At the r2SCAN+rVV10 level, orthorhombic CrSeCl in Pmmn shows a free path beyond which half of the heat is carried at 300 K by the Boltzmann equation in r2SCAN of 39.4 nm and a share of the heat-carrying phonons' scattering that is by four-phonon collisions at 300 K by the Boltzmann equation in r2SCAN of 8.8 %.
According to r2SCAN+rVV10, tetragonal CdZnSn2Sb4 in I-4 has a free path beyond which half of the heat is carried at 300 K by the Boltzmann equation in r2SCAN of 190.0 nm and a share of the heat-carrying phonons' scattering that is by four-phonon collisions at 300 K by the Boltzmann equation in r2SCAN of 18.3 %.
At the r2SCAN+rVV10 level, rhombohedral SnSb2Te4 in R-3m shows a free path beyond which half of the heat is carried at 300 K by the Boltzmann equation in r2SCAN of 7.7 nm, a mean lattice thermal conductivity with one isotope of each element at 300 K by the Boltzmann equation in r2SCAN of 1.19 W/(m K), a share of the heat-carrying phonons' scattering that is by four-phonon collisions at 300 K by the Boltzmann equation in r2SCAN of 11.9 % and a lattice thermal conductivity in its best direction at 300 K by the Boltzmann equation in r2SCAN of 1.48 W/(m K).